Sc6TeSe4 (C2/m); MACE-MPA-0 (machine-learned potential); bulk modulus 69 GPa
trigonal InGaGe2Te6 (P312); HSE06+D3(BJ); calculated band gap 0.5 eV
monoclinic LaCrO4F (C2/m); r2SCAN meta-GGA; elastic constant (C44) 6.3 GPa; elastic constant (C55) 23.0 GPa; elastic constant (C66) -0.1 GPa; elastic constant (C15) 8.4 GPa; elastic constant (C25) -3.4 GPa; elastic constant (C35) 2.2 GPa
LiGaSi2O6 clinopyroxene (C2/c), (100) face, O-terminated, with LiGa beneath, from the bulk band edges; HSE06 hybrid DFT; surface electron affinity 2.7 eV
tetragonal LiAlS2 (P-4m2); r2SCANh; calculated band gap 4.3 eV
orthorhombic Sr2Pb (Pnma); r2SCAN meta-GGA; nearest neighbours (Sr–Pb) 3.35 Å
monoclinic Ca2FeSbO6 (P21/c), evaluated at temperature T = 300 K; r2SCAN+U; lattice thermal conductivity 6.2 W/(m K); isotopically pure lattice thermal conductivity 6.2 W/(m K); lattice thermal conductivity in 100 nm grains 4.4 W/(m K); lattice thermal diffusivity 2.2 mm²/s; isochoric heat capacity 2.78 MJ/(m³ K); heat capacity weighted anharmonic linewidth percent of frequency 2.0
hexagonal SrAu2In (P63/mmc), (10-10) face, d_slab = 12.4 Å; DFT (PBEsol); density of states within about 0.2 eV of the Fermi level 0.518 states/eV per atom
ScY3Ag2 (P4/mmm); DFT (PBEsol); lowest optical phonon at the zone centre (negative if imaginary) 64.02 cm⁻¹; resistivity from phonons at 300 K (in the basal plane) 36.29 μΩ cm; resistivity from phonons at 300 K (along c) 157.8 μΩ cm; electron-phonon coupling constant λ 0.383; electrons' mean free path at 300 K 3.633 nm
orthorhombic ScTi5Ru6 (Immm); r2SCAN meta-GGA; shear modulus 108 GPa; Young's modulus 277 GPa; Poisson ratio 0.28; density 8.38 g/cm³; hydrostatic bulk modulus 215 GPa; universal anisotropy index 0.44
tetragonal Zr2TaRh (P4/mmm); r2SCAN meta-GGA (remark: metallic, and in good metals electrons carry most of the heat); bulk over shear modulus 3.00; longitudinal sound speed 4.70 km/s; transverse sound speed 2.26 km/s; mean sound speed 2.54 km/s; Debye temperature 284 K; minimum lattice thermal conductivity 0.72 W/(m K)
monoclinic CaLa2YBi4 (P2/m); r2SCAN+rVV10; interband ε2 (3 eV) 10; interband ε2 (5 eV) 10